Calculated properties

Sn2Ge3Se4Te (space group Cm), (010) surface, 6.1 Å film | HISS+SOC | E_vac − E_CBM 3.98 eV
tetragonal SrZrO3 (space group I4/mcm), (001) surface, ending in SrO over ZrO2, from the bulk band edges | hybrid DFT (HSE06) | E_vac − E_CBM -0.17 eV
CsCl2 (space group I4/mmm), (110) surface, 10.0 Å film | DFT (r2SCAN) | E_vac − E_CBM 3.51 eV
CuGaSeS (space group I212121), (101) surface, ending in Se over Ga, from the bulk band edges | hybrid DFT (HSE06) | E_vac − E_CBM 4.00 eV